DFT results

formula	space group	system	functional	remark	result
Ba4Sr4Ca5	I4/m	-	r2SCAN meta-GGA	-	magnetic moment 0.0 Bohr magnetons per atom
BaOs2O6	P-31m	-	BEEF-vdW	-	minimum optical phonon frequency ω_min at the Γ point (imaginary modes negative) 61.25 cm⁻¹
tetragonal rutile stannic oxide	-	vacancy-Sb pair (Vac_Sn–Sb_Sn)	r2SCAN meta-GGA	the host may rearrange around Sb_Sn–v_Sn(0); Sb_Sn–v_Sn can rearrange into a lower defect; the host may rearrange around v_Sn(-1); v_Sn can rearrange into a lower defect	E_bind (Sb_Sn• + Vac_Sn′ → (Sb_Sn–Vac_Sn)×, positive if bound) 1.10 eV
CsNaMnTe2	I-4m2	-	r2SCAN meta-GGA	-	highest Gamma-point phonon wavenumber of the calculated cell 239.5 cm⁻¹; max. atomic spin moment m_s 4.653 μB
walstromite (BaCa2Si3O9)	-	holes	HSE06 + spin-orbit coupling	-	largest ratio of power factor to scattering time at 300 K 13 ×10¹⁰ W/(m K² s); largest ratio of power factor to scattering time at 600 K 10 ×10¹⁰ W/(m K² s); largest ratio of power factor to scattering time at 900 K 7.7 ×10¹⁰ W/(m K² s)
Ca3Al2(SeO3)6	R-3c	at a temperature of 300 K	r2SCAN meta-GGA	-	cubic-to-harmonic force ratio in percent at classical thermal displacements 15; four-phonon scattering as a percentage of all scattering of heat-carrying phonons 4; percentage contribution of tunneling to thermal conductivity 14
germanium(II) sulfide	P4/nmm	(103) surface plane, outermost layer S, subsurface Ge	r2SCAN+rVV10	-	outward relaxation of surface S atoms relative to the slab center 0.14 Å
In4AsPSb2	Cm	sheared by +1.2% between the [010] and [100] axes	r2SCAN meta-GGA	-	minimum optical phonon frequency ω_min at the Γ point (imaginary modes negative) 36.39 cm⁻¹